Simulation summary

Crystal	Space group	Functional	Volume of the conventional unit cell [Å³]	Number of formula units Z
Ti2O3	P21	r2SCAN+U	447.2	8